When Zn4Ta2O9 (space group P-1) is calculated with HSE06, the theoretical E$_g$ (direct) is 4.85 eV, the theoretical energy gap including spin-orbit interaction is 4.70 eV and the theoretical lowest direct bandgap including spin-orbit interaction is 4.79 eV. When Ba$_2$BiInS$_5$ (space group Cmc2$_1$) is calculated with r2SCAN, the theoretical E$_g$ (direct) is 2.25 eV. When C$_{15}$H$_{17}$F$_2$NO$_2$ (space group P2$_1$) is calculated with r2SCAN+rVV10, the theoretical E$_g$ (direct) is 2.79 eV. When YWO4 (space group C2) is calculated with HSE06, the theoretical E$_g$ (direct) is 0.71 eV. We ran HSE06 on RbK3Ag2Bi2 (space group Pm) and found that its theoretical E$_g$ (direct) is 1.57 eV, its theoretical energy gap including spin-orbit interaction is 1.05 eV and its theoretical lowest direct bandgap including spin-orbit interaction is 1.25 eV. When KCaAlF$_6$ (space group Imma) is calculated with r2SCAN, the theoretical E$_g$ (direct) is 7.91 eV. We ran HSE06+D3 on Cu2CdSnTe4 (space group I-42m) and found that its theoretical E$_g$ (direct) is 0.88 eV, its theoretical energy gap including spin-orbit interaction is 0.62 eV, its density is 6.25 g/cm³ and its E$_{compound}$ − E$_{competing}$ phases is -1 meV per atom. Experimentally, Cu2CdSnTe4 (I-42m) has a density of 6.127 g/cm³ (stannite, 300 K, X-ray). When FeGeSbO$_6$ (space group P4$_2$nm) is calculated with HSE06, the theoretical E$_g$ (direct) is 3.50 eV and the theoretical energy gap including spin-orbit interaction is 3.50 eV. When CuAlTeS (space group Cc) is calculated with HSE06, the theoretical E$_g$ (direct) is 2.49 eV, the theoretical energy gap including spin-orbit interaction is 2.43 eV and the theoretical lowest direct bandgap including spin-orbit interaction is 2.43 eV. When TlSrCrCl$_6$ (space group P$\bar{3}$1c) is calculated with HSE06, the theoretical E$_g$ (direct) is 3.09 eV and the theoretical energy gap including spin-orbit interaction is 3.06 eV. We ran r2SCANh on zinc-blende GaP (space group F-43m) and found that its theoretical E$_g$ (direct) is 2.93 eV, its theoretical energy gap including spin-orbit interaction is 2.29 eV, its density is 4.14 g/cm³ and its E$_{compound}$ − E$_{competing}$ phases is -486 meV per atom. Measurements on GaP (F-43m) find a smallest direct gap of 2.9 eV (300 K), a band gap of 2.24 eV (300 K) and a density of 4.1 g/cm³ (zinc blende, direct measurement). When Li$_2$SnI$_6$ (space group P$\bar{3}$1m) is calculated with HSE06, the theoretical E$_g$ (direct) is 1.53 eV, the theoretical energy gap including spin-orbit interaction is 1.17 eV and the theoretical lowest direct bandgap including spin-orbit interaction is 1.22 eV. When HgAsP (space group R3m) is calculated with GW (G₀W₀@r2SCAN), the theoretical E$_g$ (direct) is 1.99 eV, the quasiparticle renormalization factor Z at the VBM is 0.76, the QP renormalization factor Z$_{CBM}$ is 0.78, the theoretical energy gap including spin-orbit interaction is 1.04 eV and the theoretical lowest direct bandgap including spin-orbit interaction is 1.92 eV. When CaPdF4 (space group I4/mcm) is calculated with HSE06, the theoretical E$_g$ (direct) is 3.43 eV and the theoretical energy gap including spin-orbit interaction is 3.40 eV. When Rb$_3$LaAc$_2$S$_6$ (space group C2/m) is calculated with HSE06, the theoretical E$_g$ (direct) is 3.74 eV, the theoretical energy gap including spin-orbit interaction is 3.57 eV and the theoretical lowest direct bandgap including spin-orbit interaction is 3.67 eV. We ran r2SCAN0 on β-germanium(IV) sulfide (space group P2$_1$/c) and found that its theoretical E$_g$ (direct) is 4.51 eV.